According to SevenNet-0 (machine-learned potential), CoCuAl2 (P4/mmm) (remark: doubtful: it relaxed to a cell whose proportions differ from the given one's by over 8%) has a volume of the conventional unit cell (4 atoms) of 50.04 Å³.